crystal & space group & system & theory & phononic part of the thermal conductivity [W/(m·K)] & κ$_{lat}$ without phonon-isotope scattering [W/(m·K)] & lattice thermal conductivity of a polycrystal with 100 nm grains [W/(m·K)] & lattice thermal diffusivity [mm²/s] & constant-volume volumetric heat capacity ρc_v [MJ/(m³ K)] & heat-capacity-weighted anharmonic linewidth (% of frequency) \\
\hline
RbTmS$_2$ & R$\bar{3}$m & at 600 K & r²SCAN+rVV10 & 2.3 & 2.3 & 1.9 & 1.4 & 1.57 & 3.5 \\